First-principles data

| Crystal | Symmetry | Case | Functional | Remark | Result |
|---|---|---|---|---|---|
| AuCuSe3Te | P21/m | holes | r²SCAN with spin–orbit coupling | The undoped crystal's own electrons and holes change the coefficient by 10 μV/K or more up to 10¹⁹ per cm³ at 300 K, up to 10²⁰ at 600 K and up to 10²⁰ at 900 K, and the second set's often at heavier doping and lower temperature too. Those values, of which some even have their sign reversed, hang on the gap, and on giving electrons and holes the same relaxation time. r2SCAN usually makes a gap too narrow. HSE06 gives these bands a gap of 0.37 eV | Seebeck coefficient at 900 K and a carrier concentration of 1e+18 cm⁻³ -22 μV/K; Seebeck coefficient at 900 K and a carrier concentration of 1e+20 cm⁻³ 99 μV/K; Seebeck coefficient at 900 K and a carrier concentration of 1e+21 cm⁻³ 106 μV/K |
| CdZn2S2Se | R3m | neutral Zn vacancy (next to 3 S and 1 Se), 24-atom cell, from the pure elements | PET-MAD-S 1.6 (machine-learned potential) | - | formation enthalpy 3.84 eV |
| Ce-Ga compound Ce3Ga | Pm-3m | - | r²SCAN | - | ε″ (interband, 3 eV) 12; ε″ (interband, 5 eV) 7.8 |
| calcium platinum silicide CaPt2Si2 | P4/nmm | - | r²SCAN | - | plasma energy 4.95 eV; vF,rms 6.37 ×10⁵ m/s; product of resistivity and mean free path 13.0 ×10⁻¹⁶ Ω m²; lowest plasma frequency ωp 2.17 eV; maximum plasma energy ħω_p 5.86 eV; ρλ product along the best axis 9.23 ×10⁻¹⁶ Ω m² |
| niobium telluride Nb2Te3 | C2/m | at 300 K | r²SCAN+rVV10 | - | frequency at 50% cumulative lattice thermal conductivity for 100 nm grains 52 cm-1; frequency at 90% cumulative lattice thermal conductivity for 100 nm grains 111 cm-1 |
| MnAgZn2 | P4/mmm | - | r²SCAN | - | ρλ product along the least favorable axis 12.4 ×10⁻¹⁶ Ω m² |
| K-Li-Pb compound KLi4Pb8 | I4/mmm | - | r²SCAN | - | calculated band gap 0.00 eV |
| lead indium fluoride PbInF4 | P-1 | - | r²SCAN with spin–orbit coupling | - | VB spin splitting 0.00 meV; VB spin-splitting coefficient α 0.00 eV Å; conduction-electron spin splitting 0.00 meV; conduction-band spin-splitting coefficient α 0.00 eV Å |
| magnesium chromium vanadium sulfide Mg2CrV3S8 | R-3m | - | r²SCAN | - | volume per atom 19.1 Å3/atom |
| thallium silver hafnium sulfide TlAg3HfS4 | P-43m | - | r²SCAN+rVV10 | - | conduction-band effective mass 0.64 m_e |
| lanthanum platinum phosphide La2Pt4P3 | I-4m2 | - | r²SCAN | - | n(La 5d) per atom summed over filled states 2.2; EF-referenced center of mass of the occupied La 5d partial DOS -3.47 eV; n(La 4f) per atom summed over filled states 0.2; EF-referenced center of mass of the occupied La 4f partial DOS -2.54 eV; n(Pt 5d) per atom summed over filled states 8.9; EF-referenced center of mass of the occupied Pt 5d partial DOS -3.87 eV |
| InSbS | C2/m | Br on S's site | r²SCAN+rVV10 with HSE06 band edges | further charges may be stable | (+/−) defect level above the top of the valence band 1.05 eV; (+/−) defect level below the bottom of the conduction band 0.36 eV |
| Sc-Mg-In compound Sc3Mg3In2 | Pm | - | r²SCAN | - | ε″ (interband, 0.5 eV) 49; ε″ (interband, 0.75 eV) 42; ε″ (interband, 1 eV) 31; ε″ (interband, 1.25 eV) 27; ε″ (interband, 1.5 eV) 24; ε″ (interband, 2 eV) 21 |
| YMoN3 | C2/c | (100) surface | r²SCAN | - | specific surface energy 1.59 J/m² |
| LiNbO3-type magnesium metastannate | - | - | r²SCAN, from the elastic constants | - | longitudinal sound velocity vl (polycrystalline average) 7.34 km/s; polycrystalline shear wave velocity vs 4.16 km/s; Debye temperature (TD) derived from the elastic tensor 618 K |
| potassium zinc pyrophosphate (K2ZnP2O7) | P42/mnm | at 300 K | r²SCAN | - | phonon thermal conductivity in the a direction inside one 100 nm grain 1.4 W m⁻¹ K⁻¹; b-axis lattice thermal conductivity of a single 100 nm grain 1.4 W m⁻¹ K⁻¹; intragrain lattice thermal conductivity along c for a grain size of 100 nm 0.90 W m⁻¹ K⁻¹ |